According to DFT-r2SCAN, the Hf2BaO5 (001) surface (C2/m) (top layer half a plane of Ba, then O) has a surface energy of 0.89 J/m2.
According to rVV10, Nb3SeTe8 (C2/m) (+1.12% shear strain between [100] and [010]) has a lowest optical phonon at the zone centre (negative if imaginary) of -31.35 cm⁻¹.
At the r2SCAN+rVV10 level, GaMnSe3 (Cmc2_1) shows a quadrupole coupling size (Ga) of 13.1 MHz and a highest NQR line (Ga) of 7.13 MHz.
At the DFT-r2SCAN level, EuAgP (P63/mmc) (remark: metallic, and in good metals electrons carry most of the heat) shows a bulk over shear modulus of 1.69, a longitudinal sound speed of 4.02 km/s, a transverse sound speed of 2.31 km/s, a mean sound speed of 2.57 km/s, a Debye temperature of 272 K and a minimum lattice thermal conductivity of 0.61 W/(m K).
At the DFT-r2SCAN level, NpSe2O6 (P2_1/c) shows a nearest neighbours (Se–O) of 1.68 Å and a nearest neighbours (Np–O) of 2.24 Å.
At the DFT-PBEsol level, AlB3N3Sb (R3m) shows a lowest optical phonon at the zone centre (negative if imaginary) of -34.40 cm⁻¹.
At the DFT-r2SCAN level, Zn3Ba3SbAs2H3 (R3) (remark: without LO-TO splitting) shows a highest zone-center phonon frequency of 1207 cm-1.
According to MACE-MPA-0 (machine-learned potential), CaMnRhP2 (I-4m2) (+1% uniaxial strain along [100]) has an energy relative to the unstrained cell of 0.892 meV/atom and a uniaxial stress, positive in tension of 1.824 GPa.
According to DFT-r2SCAN, a nearest-neighbor Sr_Hf–F_O pair in o-HfO2 (Pca2_1) (remark: the host may rearrange around F_O–Sr_Hf(+1)) has a transition level above valence band (+1/-1) of 0.20 eV.
According to r2SCAN+rVV10, CuAl2Cl8 (P21/c) has a vibrational free energy (50 K) of 37 meV/atom, a vibrational free energy (100 K) of 32 meV/atom, a vibrational free energy (200 K) of 12 meV/atom, a vibrational free energy (298 K) of -19 meV/atom, a vibrational free energy (600 K) of -154 meV/atom and a vibrational free energy (1000 K) of -392 meV/atom.
According to DFT-r2SCAN, Pd3Ca2Si5 (Ibam) has a reflectance (450 nm) of 43 %, a reflectance (550 nm) of 50 %, a reflectance (633 nm) of 55 % and a reflectance (650 nm) of 56 %.
According to r2SCAN+rVV10, Eu2SrSbI3 (P4/mmm) has a field gradient Vzz (Sr) of -7.08 ×10²¹ V/m², a field gradient's asymmetry (Sr) of 0.00, a quadrupole coupling size (Sr) of 52.2 MHz, a highest NQR line (Sr) of 8.70 MHz, a field gradient Vzz (Eu) of -15.4 ×10²¹ V/m² and a field gradient's asymmetry (Eu) of 0.03.
At the DFT-r2SCAN level, Np2RhCsS4 (Cmcm) shows a sizes of spin moments (with spin-orbit coupling, Rh) of 0.35 μB, a sizes of spin moments (with spin-orbit coupling, Np) of 3.26 μB and a net spin moment (with spin-orbit coupling) of 6.53 μB per formula unit.
At the r2SCAN with HSE06's shift level, Hf0.45Zr0.23Si0.18Al0.14OxNy glass (N/(N+O) = 0.23) (remark: a learned potential made the glass) shows a theoretical Tauc gap of 3.904 eV and a refractive index at 633 nm of 2.143.
According to DFT-r2SCAN, Mg4Sc5 (P6_3/mcm) has a nearest neighbours (Sc–Mg) of 2.92 Å, a nearest neighbours (Mg–Mg) of 3.14 Å and a nearest neighbours (Sc–Sc) of 3.14 Å.
At the r2SCAN+rVV10 level, SnP2S6 (R3) shows an energy above hull of 0.0 meV/atom, a cohesive energy of 3.60 eV/atom, a density of 3.04 g/cm³ and a formation energy with spin-orbit coupling of -0.371 eV/atom.
According to r2SCAN with HSE06 band edges, the point defect Ca_Ti in TiCaTeO6 (P312) (remark: further charges may be stable) has a transition level above valence band (-1/-2) of 2.25 eV and a transition level below conduction band (-1/-2) of 2.05 eV.
According to DFT-HSE06, Sr3Se2S (Cc) has a theoretical least direct gap of 3.71 eV.
According to DFT-r2SCAN, SnAu4 (C2/m) has a colour CIELAB (L*) of 89, a colour CIELAB (a*) of -2, a colour CIELAB (b*) of 8 and a colour CIELAB (C*) of 8.
At the DFT-r2SCAN level, Sn4Au2Na3 (C2/m) shows a mean interband ε2 from 800 to 2500 nm of 14.
At the r2SCAN+rVV10 level, eta-Mn3N2 (I4/mmm) (biaxial ε_∥ = +1.5%, (001) plane) shows a net magnetic moment of 0.00 μB/atom.
According to DFT-r2SCAN, MgBaF4 (Cmc2_1) has a powder d of 0.04 pm/V, a largest d with pump and harmonic polarised alike of 0.07 pm/V and a Miller ratio of 0.021 pm/V.
At the r2SCAN+rVV10 level, I4/m Ga2Te5(101) on P-3m1 MgAl2C2(10-11) shows a work of separation of 0.74 J/m², a shortest distance across of 2.19 Å and an interface dipole of 1.98 eV.
At the r2SCAN+U level, Cs3K2VF9 (C2/m) shows a theoretical least direct gap of 1.50 eV.
At the DFT-HSE06 level, ScMnTlF6 (P312) shows a sizes of the largest moments within atomic spheres (Mn) of 4.29 μB.
At the DFT-r2SCAN level, PbPdNa (Fmmm) shows a resistivity times mean free path along worst axis of 24.7 ×10⁻¹⁶ Ω m².
According to DFT-r2SCAN, TlH6As3O11 (C2/m) has an energy above hull of 0.0 meV/atom, a cohesive energy of 3.83 eV/atom, a density of 4.06 g/cm³ and a formation energy with spin-orbit coupling of -1.160 eV/atom.
According to MACE-MPA-0+D3(BJ) (machine-learned potential), Sb2OSSe (C2/m) has a lowest optical phonon at the zone centre (negative if imaginary) of 43.49 cm⁻¹.
According to r2SCAN+U, ZnFeVO4 (C2/m) has a mean electron effective mass of 2.10 m_e.
According to DFT-r2SCAN, PdBaO3 (P6_3mc) has a static dielectric constant of 14.9.
At the a learned potential level, As22Ge26Se18.2Te33.8 glass shows a density of 4.891 g/cm³, a number density of 31.716 atoms/nm³ and a mean coordination of 2.785.
According to rVV10, Bi2Cu2O2SSe (P4mm) (uniaxial ε_[001] = +2.4%, ε_⊥ = 0) (remark: without LO-TO splitting) has a highest zone-center phonon frequency of 406 cm-1.